Computed values

| Crystal | Symmetry | Functional | Result |
|---|---|---|---|
| stannite Cu2ZnGeS4 | I-42m | CHGNet 0.3.0 (machine-learned potential) | conventional cell volume (16 atoms) 304.8 Å³ |
| SnSe₂ | Pa3̄ | DFT (r2SCAN) | conventional cell volume 356.0 Å³; number of formula units Z 4; volume per atom 29.67 Å³ |
| C₈O₄Se₂ | Pnnm | r2SCAN+D4 | conventional cell volume 415.8 Å³; number of atoms in the cell 28 |
| CdSnSSe | Pmm2 | r2SCAN+rVV10 | conventional cell volume (Z = 2) 192.1 Å³; volume per atom 24.02 Å³ |
| Na₂Mn₂S₃ | C2/c | DFT (r2SCAN) | conventional cell volume 1182 Å³; number of atoms in the cell 56 |
| MgTb₄Co | F4̄3m | DFT (PBE) | conventional cell volume 2507 Å³; number of atoms in the cell 96; volume per atom 26.11 Å³ |
| Co₃RhSi₈ | Pm3̄m | DFT (r2SCAN) | conventional cell volume (12 atoms) 157.1 Å³ |
| Mn₂GaC | P6₃/mmc | DFT (r2SCAN) | conventional cell volume (16 atoms) 180.8 Å³ |
| Ta₂CuCo₃Al₃ | Amm2 | MACE-MPA-0 (machine-learned potential) | conventional cell volume 245.5 Å³; number of atoms in the cell 18; volume per atom 13.64 Å³ |
| FeGa3 | P42/mnm | DFT (r2SCAN) | conventional cell volume 248.5 Å³; number of atoms in the cell 16 |
| AgCoPO₄ | I4̄ | r2SCAN+U | conventional cell volume 200.6 Å³; number of atoms in the cell 14 |
| ordered Ba₀.₅Sr₀.₅SnS₂ | Pc | r2SCANh | conventional cell volume 450.1 Å³; number of atoms in the cell 16 |